DFT results

With r²SCAN+rVV10, we obtain for Cs2GdHoSe4 in P-3m1 an electron band mass of 0.55 m₀. Calculations on C9H16N3O5P in P-1, #2 with r²SCAN+rVV10 yield an electron band mass of 19.00 m₀.